DFT results

monoclinic MoO2 (10-1)/stannite-type Cu2CdSnTe4 (101) / r2SCAN+rVV10 / shortest distance across: 1.91 Å / interface dipole: 0.08 eV
MAX-phase Zr2InN (0001)/tetragonal BaAu2O4 (110) / r2SCAN+rVV10 / shortest distance across: 2.06 Å / interface dipole: -0.0354 eV
tetragonal NbP (101)/orthorhombic CaNb2O4 (010) / r2SCAN+rVV10 / shortest distance across: 2.77 Å / interface dipole: 2.93 eV
cubic RhSi (100)/trirutile ZnSb2O6 (100) / r2SCAN+rVV10 / shortest distance across: 1.63 Å / interface dipole: -1.97 eV
orthorhombic YGe3 (010)/cubic TiC (100) / r2SCAN+rVV10 / shortest distance across: 1.98 Å / contact potential: 0.340 eV
Pnma Ni2Si(101) on P63/mmc Mg3BN3(10-12) / r2SCAN+rVV10 / shortest distance across: 1.77 Å
hexagonal Cr2AlC (0001)/tetragonal FePt (100) / r2SCAN+rVV10 / shortest distance across: 2.38 Å
face-centered cubic Ag (110)/rhombohedral BaSiF6 (11-20) / r2SCAN+rVV10 / shortest distance across: 2.65 Å / interface dipole: 0.333 eV
tetragonal NbPd3 (112)/orthorhombic ScAlN2 (010) [wurtzite (10-10)] / r2SCAN+rVV10 / shortest distance across: 2.02 Å / interface dipole: 2.75 eV
tetragonal Ba3SiO5 (112)/rhombohedral MgTiO3 (10-14) / r2SCAN+rVV10 / shortest distance across: 1.88 Å
SiO2 (001) [P43212]/orthorhombic AlGaN2 (100) [wurtzite (11-20)] / r2SCAN+rVV10 / shortest distance across: 1.72 Å
monoclinic TaAs2 (100)/hexagonal ZnS (0001)A [4H polytype] / r2SCAN+rVV10 / shortest distance across: 2.38 Å / interface dipole: 0.01 eV
orthorhombic ScGe (010)/cubic IrP3 (110) / r2SCAN+rVV10 / shortest distance across: 2.38 Å / interface dipole: -1.98 eV
tetragonal BaNb7O9 (001)/cubic PbF2 (111) / r2SCAN+rVV10 / shortest distance across: 2.09 Å / interface dipole: 0.24 eV
P63/mmc Ti2AlC(0001) on R-3c Ga2O3(01-12) / r2SCAN+rVV10 / shortest distance across: 1.97 Å / interface dipole: 1.07 eV
Fm-3m Ca(100) on Pnma Ba3GeO(010) / r2SCAN+rVV10 / shortest distance across: 2.25 Å / interface dipole: 1.41 eV
orthorhombic Hf3AlN (001)/rhombohedral CuAlO2 (11-20) / r2SCAN+rVV10 / shortest distance across: 2.13 Å / interface dipole: 1.20 eV
B2 NdCd (100)/spinel ZnRh2O4 (100) / r2SCAN+rVV10 / shortest distance across: 2.23 Å / interface dipole: -1.90 eV
cubic LaMg2 (100)/cubic AlP (100) / r2SCAN+rVV10 / shortest distance across: 2.56 Å
α-W (110)/M-LiTa3O8 (110) / r2SCAN+rVV10 / shortest distance across: 2.06 Å / interface dipole: -0.640 eV
P63/mmc Mo2GaC(0001) on Pnma MoO3(100) / r2SCAN+rVV10 / shortest distance across: 1.91 Å / interface dipole: -1.82 eV
hexagonal Mg (0001)/cubic Rb2Se (110), lattice match 3 / r2SCAN+rVV10 / shortest distance across: 2.64 Å / interface dipole: 2.11 eV
I4/mmm TiH2(112) on R-3m Ba2PCl(10-14), fit 2 / r2SCAN+rVV10 / shortest distance across: 2.56 Å / interface dipole: 1.39 eV
Pm-3n Nb3Au(110) on Ima2 Ca2Al2O5(010) / r2SCAN+rVV10 / shortest distance across: 2.10 Å / interface dipole: 1.14 eV